Computed values

Compound; Space group; System; Functional; Remark; Result
SrPd6SiAs3; P-6m2; -; r²SCAN; -; "interband ε2 at 0.5 eV 76; interband ε2 at 0.75 eV 55; interband ε2 at 1 eV 37; interband ε2 at 1.25 eV 33; interband ε2 at 1.5 eV 24; interband ε2 at 2 eV 14"
KInH; R-3m; -; r2SCAN+rVV10; -; "absorption cross section per unit volume of a small sphere in water from 400 to 700 nm 16 μm²/μm³; absorption cross section per unit volume of a small sphere in water from 700 to 1350 nm 3.4 μm²/μm³"
VTlSbI6; P312, #149; -; r2SCAN+U+rVV10; -; "absolute value of eQV_zz/h at the iodine nucleus 556 MHz; highest I NQR frequency 150 MHz"
DyTbK2S4; P2/m, #10; -; r2SCAN+rVV10; -; "nearest-neighbour Dy–S distance 2.75 Å; nearest-neighbour Tb–S distance 2.76 Å; nearest-neighbour K–S distance 3.16 Å"
Ni6ScGe6; Immm, #71; -; r²SCAN; -; "bare intraband plasma frequency ħω_p 3.29 eV; lowest bare plasma energy over all polarisations 2.47 eV; lowest volume plasmon energy Ep 18.30 eV; solar absorptance of an opaque sample 46 %; visible transmittance T_vis at a film thickness of 10 nm 24 %; width of the photon-energy range with hyperbolic dispersion 0.00 eV"
Re2YBa4O12; R-3m, #166; -; r²SCAN; -; "number of 2p electrons per oxygen atom in filled states 4.9; O 2p-band center vs. EF (occupied states) -4.60 eV"
VSbP; P2/m, #10; -; r2SCAN+rVV10; -; formation energy per atom -0.44 eV per atom
K2Li14Zr3O14; Immm; at 300 K; r²SCAN; -; "frequency at 50% cumulative lattice thermal conductivity for 100 nm grains 70 cm⁻¹; frequency at 90% cumulative lattice thermal conductivity for 100 nm grains 322 cm⁻¹"
film of CoSi(100) on Zr2InN(0001); -; -; r2SCAN+rVV10; -; "work per unit area to separate the interface into two free surfaces 4.30 J m⁻²; shortest film–substrate distance 2.36 Å; Φ(film) − Φ(substrate) -0.03 eV"
PdCaBaO3; C2/m, #12; -; r²SCAN; -; "shear modulus 51.4 GPa; Young's modulus 133 GPa; lateral contraction ratio ν 0.29; ρ 6.03 g/cm³; modulus of hydrostatic compression 102 GPa; A^U 1.1"
film of SnO(001) on CuAlSe2(110); -; -; r2SCAN+rVV10; -; "work per unit area to separate the interface into two free surfaces 0.43 J m⁻²; shortest film–substrate distance 2.57 Å; interface dipole -1.00 eV"
SnRh4Te3; P6_3/mmc, #194; -; r²SCAN; -; magnetic moment 0.00 μ_B/atom
Al5P2As2Sb; R3m; -; DFT-LDA; without LO-TO splitting; ω_max(Γ) 449 cm⁻¹
GaZnCuF6; P-31c, #163; -; r²SCAN; -; "number of 3d electrons per copper atom in filled states 9.9; number of 3d electrons per zinc atom in filled states 10; Zn 3d-band center vs. EF (occupied states) -7.44 eV; number of 4s electrons per gallium atom in filled states 0.4; Ga 4s-band center vs. EF (occupied states) -10.40 eV"
CmCl3; P6_3/m, #176; temp. 300 K; r²SCAN; -; "cubic force at classical thermal amplitudes (% of harmonic) 16; 4ph percentage of the scattering rate of heat-carrying modes 5; percentage of κ_lat carried by phonon coherences 10"
GaNiNd3S7; P6_3, #173; -; r2SCAN shifted to the HSE06 gap; -; "long-wavelength index of refraction 2.48; optical permittivity ε_opt 6.17; index of refraction at 589 nm 2.61; optical birefringence (λ → ∞) 0.027; birefringence (λ = 589 nm) 0.052; Abbe number Vd 14"
InP(100)/Cu2ZnSiTe4(001) heterostructure; -; -; r2SCAN+rVV10 with HSE06 band edges; -; "valence band offset of the film with respect to the substrate 0.11 eV; conduction band offset of the film with respect to the substrate 0.62 eV"
Mg3Ni9C2P; P-3m1; -; r²SCAN; -; formation energy per atom -0.20 eV per atom
La3MgN; Cmmm; -; r2SCAN+rVV10; -; "interband ε2 at 0.5 eV 62; interband ε2 at 0.75 eV 36; interband ε2 at 1 eV 27; interband ε2 at 1.25 eV 26; interband ε2 at 1.5 eV 23; interband ε2 at 2 eV 13"
Sn3HgSeTe3; Amm2; -; PET-MAD-S 1.6 (machine-learned potential); -; mean atomic volume 32.0 Å^3/atom
(10-11) In2Zr5C3 surface; R-3m, #166; terminated by In over Zr, Zr, C, C and Zr; r²SCAN; -; vacuum work function 3.66 eV
ordered YSb0.75As0.25; Pm-3m, #221; -; r2SCAN+rVV10; -; "shear modulus 45 GPa; Young's modulus 110 GPa"
IrFeO4; Cmmm, #65; -; r²SCAN; -; "ρ 8.24 g/cm³; decomposition energy (negative if stable) 1 meV/atom; cohesive energy of the solid 5.05 eV per atom"
MgAlIn2; I-4m2; +3% biaxial strain in the (001) plane; r²SCAN; -; "lattice constant a 4.498 Å; c 8.858 Å; ρ 5.205 g/cm³; average nearest-neighbor distance ⟨dNN⟩ 3.156 Å; distance from magnesium to the closest atom in its first coordination shell 3.156 Å; d_max from Mg to its first coordination shell 3.181 Å"